DFT results

When MgCd3Te3Se (space group R3m) is calculated with r2SCAN, the cell volume (hexagonal axes) is 794.5 Å³ and the number of formula units Z is 3.